compound, space group, theory, result
ZnPt6La2P, Pmmn, r2SCAN, average Bader volume per La atom 20.7 Å^3; average Bader volume per Pt atom 21.6 Å^3; average Bader volume per Zn atom 13.0 Å^3; average Bader volume per P atom 13.2 Å^3
YbKP2O7, P21/c, r2SCAN, C44 15.4 GPa; C55 15.8 GPa; C66 54.5 GPa; C15 6.9 GPa; C25 6.0 GPa; C35 -11.9 GPa